DFT results

Compound; Symmetry; Method; Remark; Result
LiTlC; F-43m; r²SCAN; -; conventional cell volume (12 atoms) 171.2 Å³
NaBiW2O8; I-4; r²SCAN+rVV10; -; "conventional cell volume (Z = 2) 312.0 Å³; volume per atom 13.00 Å³"
W2SnZrN6; P1, no. 1; r²SCAN+rVV10; -; "conventional cell volume 1205 Å³; number of atoms in the cell 80; volume per atom 15.06 Å³"
Al2Ni2PtCu; Amm2, no. 38; EAM (force field); -; conventional cell volume (Z = 2) 158.9 Å³
Sr2NiAuN; P4/mmm; SCAN+rVV10; -; "conventional cell volume 102.1 Å³; number of formula units Z 1"
Pd9Mn2Ta; P4/mmm, no. 123; r²SCAN; -; "conventional cell volume (Z = 1) 180.0 Å³; volume per atom 15.00 Å³"
ScSi2O6; P-1, no. 2; r²SCAN; -; "conventional cell volume (18 atoms) 205.4 Å³; volume per atom 11.41 Å³"
Ti4N4SO; Cm, no. 8; MACE-MPA-0+D3(BJ) (machine-learned potential); -; "conventional cell volume 335.1 Å³; number of formula units Z 2; volume per atom 16.76 Å³"
SnNa2Cl4; Cmmm, no. 65; LDA; -; "conventional cell volume (14 atoms) 340.8 Å³; volume per atom 24.35 Å³"
Sr2Y2Se5; C2/m; r²SCAN; -; conventional cell volume (36 atoms) 1108 Å³
IrTiSe4; P2/m, no. 10; rVV10; -; "conventional cell volume 130.6 Å³; number of formula units Z 1; volume per atom 21.76 Å³"
Au2Ba; Pnma, no. 62; GGA-PBE; -; conventional cell volume (12 atoms) 378.8 Å³
MoFe3; P63/mmc; GGA-PBEsol; -; "conventional cell volume 89.52 Å³; number of formula units Z 2; volume per atom 11.19 Å³"
GdZnSn; P63/mmc; r²SCAN; -; "conventional cell volume 283.3 Å³; number of formula units Z 4"
AlCuNi; I4mm, no. 107; GGA-PBE; -; "conventional cell volume 73.30 Å³; number of atoms in the cell 6; volume per atom 12.22 Å³"
MnTe2; Pnnm, no. 58; r²SCAN+rVV10; -; "conventional cell volume 166.0 Å³; number of atoms in the cell 6; volume per atom 27.67 Å³"
HfSnS2; R-3m; SOGGA; -; conventional cell volume (hexagonal axes, 12 atoms) 267.0 Å³
Se; P3_121, no. 152; GGA-PBE; doubtful: it relaxed to a cell whose proportions differ from the given one's by over 8%; "conventional cell volume (3 atoms) 88.91 Å³; volume per atom 29.64 Å³"
Mo3Ta; Pm-3n, no. 223; GGA-PBEsol; -; "conventional cell volume 129.3 Å³; number of atoms in the cell 8"
A15 V3Pb; Pm-3n; mBEEF; -; "conventional cell volume 123.6 Å³; number of atoms in the cell 8"
FeGe2; Fmmm, no. 69; PET-OMat-S (machine-learned potential); -; conventional cell volume (24 atoms) 349.3 Å³
Sn2OFBr; Cmme, no. 67; GGA-PBEsol; -; "conventional cell volume 394.8 Å³; number of atoms in the cell 20; volume per atom 19.74 Å³"
double perovskite AgTlCs2Br6; -; revPBE; -; "conventional cell volume 1539 Å³; number of formula units Z 4; volume per atom 38.47 Å³"
Zr3TiB2; Cm; GGA-PBEsol; -; "conventional cell volume (12 atoms) 185.5 Å³; volume per atom 15.46 Å³"
SnGeO4; I4_1md, no. 109; rigid-ion Morse (force field); -; "conventional cell volume 256.5 Å³; number of formula units Z 4; volume per atom 10.69 Å³"
Mn2Ir3Ge; P63/mmc; HSE; not the ground state; "conventional cell volume 187.0 Å³; number of formula units Z 2"
SrY2NiO5; P212121; r²SCAN+U; -; "conventional cell volume 496.1 Å³; number of atoms in the cell 36"
Ga2LiAsSe2; I-4m2, no. 119; r²SCAN; -; "conventional cell volume 276.6 Å³; number of atoms in the cell 12"
Sn2HgZnTl4S8; P2, no. 3; HSE; -; "conventional cell volume 456.3 Å³; number of formula units Z 1; volume per atom 28.52 Å³"
In2AlBN4; Amm2; GGA-PBEsol; -; conventional cell volume (16 atoms) 182.5 Å³
Fe2Rh3AgO8; R3m, no. 160; PBE+U; -; conventional cell volume (hexagonal axes, 42 atoms) 494.3 Å³
AuGeAs2; C2/m, no. 12; optB88-vdW; -; "conventional cell volume (Z = 2) 167.3 Å³; volume per atom 20.92 Å³"